Simulation summary

| Formula | Symmetry | Case | Theory | Remark | Result | measured |
|---|---|---|---|---|---|---|
| HfPd₅Zn | P4/mmm, #123 | - | r2SCAN | - | energy above the ground-state hull 88 meV atom⁻¹; atomization energy per atom 4.67 eV atom⁻¹; DOS at E_F 0.35 per eV per atom; bare Sommerfeld coefficient 5.74 mJ/(mol K²); volumetric mass density 11.48 g/cc; formation energy per atom including spin-orbit coupling -0.619 eV atom⁻¹ | - |
| Mg₃WN₄ | Pmn2₁, #31 | - | r2SCAN | - | heat capacity at constant volume (50 K) 14.4 J/(mol K); heat capacity at constant volume (100 K) 46.4 J/(mol K); heat capacity at constant volume (200 K) 104.8 J/(mol K); heat capacity at constant volume (298 K) 140.0 J/(mol K); heat capacity at constant volume (600 K) 180.0 J/(mol K); heat capacity at constant volume (1000 K) 192.0 J/(mol K) | - |
| TiSb₂ | I4/mcm, #140 | element: Sb | r2SCAN+rVV10, harmonic, at constant volume | - | harmonic heat capacity C_V at 298 K (r2SCAN) 70.8 J/(mol K) | - |
| Ta₃Mo₂Pt | P4/mmm, #123 | - | r2SCAN | - | energy above the ground-state hull 45 meV atom⁻¹; atomization energy per atom 7.15 eV atom⁻¹; DOS at E_F 0.58 per eV per atom; bare Sommerfeld coefficient 8.22 mJ/(mol K²); volumetric mass density 15.42 g/cc; formation energy per atom including spin-orbit coupling -0.347 eV atom⁻¹ | - |
| NbCuZn₂ | Cmmm, #65 | - | PBEsol+DMFT | - | electronic specific-heat coefficient γ 3.628 mJ/(mol K²) | - |
| Mn₅PdPt₄ | Pmmm, #47 | - | r2SCAN | - | energy above the ground-state hull 1 meV atom⁻¹; atomization energy per atom 5.02 eV atom⁻¹; DOS at E_F 0.09 per eV per atom; bare Sommerfeld coefficient 2.1 mJ/(mol K²); volumetric mass density 13.13 g/cc; formation energy per atom including spin-orbit coupling -0.703 eV atom⁻¹ | - |
| Mn₃O₄ | I4₁/amd, #141 | - | harmonic phonons (r2SCAN+U, with PBEsol+U's Born charges) | - | r2SCAN+U top-to-bottom frequency ratio of the first phonon gap (1 if gapless) 1; r2SCAN+U ZPE 66.0 meV atom⁻¹; S_vib (298 K, r2SCAN+U) 128.1 J/(mol K); vibrational heat capacity C_v at 298 K from r2SCAN+U harmonic phonons 134.4 J/(mol K) | standard entropy 155.6 J/(mol K) (hausmannite, 298 K), heat capacity 140.5 J/(mol K) (hausmannite, 298 K) |
| VPd3 | R-3m | - | PBEsol+DMFT | - | electronic specific-heat coefficient γ 73.44 mJ/(mol K²) | - |
| Cu₂ZnSiTeSe₃ | Cm, #8 | - | r2SCAN | - | entropy of lattice vibrations at 50 K 39.2 J/(mol K); entropy of lattice vibrations at 100 K 108.0 J/(mol K); entropy of lattice vibrations at 200 K 215.2 J/(mol K); entropy of lattice vibrations at 298 K 287.2 J/(mol K); entropy of lattice vibrations at 600 K 421.6 J/(mol K); entropy of lattice vibrations at 1000 K 522.4 J/(mol K) | - |
| amorphous Ta35Te65 oxide | - | - | r2SCAN+rVV10 | a learned potential made the glass | phonon contribution to the entropy at 300 K 2.69 k_B per atom; energy of zero-point motion 65.5 meV atom⁻¹ | - |
| Fe₂Sc₂O₇ | Fd-3m, #227 | - | r2SCAN+U | - | energy above the ground-state hull 96 meV atom⁻¹; DOS at E_F 0.17 per eV per atom; bare Sommerfeld coefficient 4.3 mJ/(mol K²); volumetric mass density 4.58 g/cc | - |
| CoPtP | F-43m | - | r2SCAN | - | energy above the ground-state hull 64 meV atom⁻¹; atomization energy per atom 5.01 eV atom⁻¹; DOS at E_F 0.33 per eV per atom; bare Sommerfeld coefficient 2.34 mJ/(mol K²); volumetric mass density 11.71 g/cc; formation energy per atom including spin-orbit coupling -0.395 eV atom⁻¹ | - |